At the a learned potential level, AsHBr₂ (Cmc2₁) shows a height above the crystal of the lowest other structure that a search finds, as a learned potential, and not DFT, relaxes both of -14 meV per atom.